Within DFT-r2SCAN, CsTa14W2Si16N40 (Amm2) is found to have a unit cell volume of 1907 Å³ and a number of formula units Z of 2.

Within PET-OMat-S+D3(BJ) (machine-learned potential), HfSn3S4Se4 (Pm) is found to have a unit cell volume (12 atoms) of 288.7 Å³.

Within r2SCAN+U, MnO2 (C2/m) is found to have a unit cell volume of 562.0 Å³ and a number of atoms in the cell of 42.

CuGe2P3 (Cc) was studied in DFT-HSE06, where its unit cell volume equals 461.8 Å³ and its number of atoms in the cell equals 24.